Computed values

Compound & Symmetry & Theory & Magnetic moment [μB per formula unit] \\
\hline
orthorhombic CuAlF5 & No. 71 & DFT-LDA & 0.09 \\